Simulation summary

AcCuZnP₂ [No. 156]; r²SCAN; electron effective mass: 0.36 m_0
Rb₂PbUTe₄ [No. 10]; r²SCAN+rVV10; electron effective mass: 6.00 m_0
Na₄CeY₃S₈ [No. 166]; r²SCAN; electron effective mass: 0.71 m_0
DyAgSe₂ [No. 109]; HSE06 with spin-orbit coupling where it matters, over all directions (remark: without spin-orbit coupling); electron effective mass: 0.22 m_0
GeO2 [P21/c]; DFT-LDA; electron effective mass: 0.79 m_0